First-principles data

When intermetallic Cu7Ag (space group Fm-3m) is calculated with r2SCAN, the Re(ε) at 633 nm is -10 and the ε″(633 nm) is 7.5.
We ran LDA on ScAg5As (scandium silver arsenide) (space group P4/mmm) and found that its V/N is 18 A^3/atom.
When intermetallic Ca4PdCu3 (space group Pmm2) is calculated with r2SCAN, the reflectivity (450 nm) is 49 %, the reflectivity (550 nm) is 63 %, the reflectivity (633 nm) is 64 % and the reflectivity (650 nm) is 64 %.
We ran r2SCAN+SOC on holes in RbNaTiO3 (space group C2/c) and found that its Seebeck coefficient at 300 K and a carrier concentration of 1e+18 cm⁻³ is 747 μV K⁻¹, its Seebeck coefficient at 300 K and a carrier concentration of 1e+19 cm⁻³ is 549 μV K⁻¹, its Seebeck coefficient at 300 K and a carrier concentration of 1e+20 cm⁻³ is 354 μV K⁻¹ and its Seebeck coefficient at 300 K and a carrier concentration of 1e+21 cm⁻³ is 175 μV K⁻¹.
When a neutral Bi vacancy (V_Bi) in bismuth copper oxytelluride (space group P4/nmm) (Bi-rich limit) is calculated with r2SCAN, the unrelaxed defect formation energy is 1.53 eV.
We ran HSE06 on a Mg atom occupying a Cu lattice site (Mg_Cu) in CuScS2 (copper scandium sulfide) (space group P3m1) and found that its (+/0) charge transition level above the VBM is 1.86 eV and its (+/0) charge transition level below the CBM is 0.04 eV.
We ran r2SCAN+rVV10 on Sr2GeTe2S2 (space group P2_1/m) (at 300 kelvin) and found that its cubic-to-harmonic force ratio in percent at classical thermal displacements is 20, its % of heat-carrying phonon scattering from 4ph processes is 16 and its Wigner coherence term as a percentage of total κL is 21.
We ran r2SCAN on non-crystalline Ta0.81Hf0.11Ga0.08O2.37 (remark: a learned potential made the glass) and found that its zero-frequency dielectric constant is 18.412.
We ran B3LYP on rock-salt europium telluride (remark: of the electrons alone, at long wavelengths) and found that its real part of the refractive index is 2.45 and its birefringence magnitude is 0.000. In experiments on it, the refractive index is 2.7 (at 589 nm).
When alpha-PbO2-type germanium dioxide (space group Pbcn) (temperature: 300, bands: hse06, carriers: electrons, doping: 19) is calculated with AMSET (r2SCAN's bands fitted to HSE06's, without spin-orbit coupling), the μn at 300 K from AMSET is 426 cm²/Vs, the second-best-axis μn at 300 K computed with AMSET is 422 cm²/Vs, the fraction of electron scattering due to polar phonons in the pure crystal at 300 K is 88 %, the inverse electron lifetime due to polar phonons in the impurity-free crystal at 300 K is 14.1 per ps, the AMSET-calculated mobility at 300 K for an electron concentration of 10¹⁹ cm⁻³ is 214 cm²/Vs and the σ (AMSET, ne = 10¹⁹ cm⁻³, T = 300 K) is 344 S/cm.
When Tb5As2O10Cl (space group C2/m) is calculated with r2SCAN, the minimum arsenic–oxygen bond distance d_min is 1.76 Å, the minimum terbium–oxygen bond distance d_min is 2.21 Å and the minimum arsenic–chlorine bond distance d_min is 3.09 Å.
When C12H12CdN4O5S (space group P-1) is calculated with r2SCAN+rVV10 shifted to the HSE06 gap, the n(589 nm) at 43° from the a axis is 1.63, the 589 nm refractive index for polarization 35° off the c-axis is 1.83 and the real part of the refractive index at 589 nm with the electric field 34° off the b axis is 1.87.